Calculated properties

Within PBE saddle and defect formation energies, Al–0.09 at.% Y alloy (120 nm grain size, Σ5(310) GBs) is found to have a self-diffusion activation energy in the solute-covered boundary of 1.05 eV.